PdTe2(0001) (P-3m1) covered by HoTl(111) (Pm-3m) | r²SCAN+rVV10 | work of separation 2.30 J/m² | shortest distance across 2.76 Å | contact potential -1.85 eV
Mg8Zn in I4/mmm | DFT (r2SCAN) (remark: metallic, and in good metals electrons carry most of the heat) | bulk over shear modulus 2.92 | longitudinal sound speed 5.21 km/s | transverse sound speed 2.53 km/s | mean sound speed 2.84 km/s | Debye temperature 305 K | minimum lattice thermal conductivity 0.74 W/(m K)
Heusler HfPd2Sn | DFT (LDA) | lowest optical phonon at the zone centre (negative if imaginary) 92.00 cm⁻¹
Ca3YHf2As6 in C2/m | DFT (r2SCAN) | states at Fermi level with spin-orbit coupling 0.22 per eV per atom
WMo2Al8 in C2/m | DFT (r2SCAN) | calculated band gap 0.00 eV
Mn2ZrO6 in C2/m | r²SCAN+U | electron mass (along b) 0.41 m_e | electron mass (at 8° from [10−1]) 1.2 m_e | electron mass (at 15° from [101]) 16 m_e
Ba2Sr2As2O in I4/mmm | r²SCAN+rVV10 | mean phonon frequency (Ba) 75 cm-1 | mean phonon frequency (Sr) 125 cm-1 | mean phonon frequency (As) 113 cm-1 | mean phonon frequency (O) 302 cm-1
amorphous Ni56Co29Si15 | DFT (r2SCAN) (remark: a learned potential made the glass; some cells are partly ordered; this method failed its lab check) | vibrational thermal conductivity at 300 K 0.95 W/(m K)